compound, theory, barrier height for electrons going from InP to In0.125Al0.875As0.4375Sb0.5625 [eV], barrier height for holes going from InP to In0.125Al0.875As0.4375Sb0.5625 [eV], calculated band gap of InP [eV], calculated band gap of In0.125Al0.875As0.4375Sb0.5625 [eV]
junction between InP and In0.125Al0.875As0.4375Sb0.5625 on a (001) InP substrate, HSE06 + spin-orbit coupling, 0.642, -0.623, 1.38, 1.40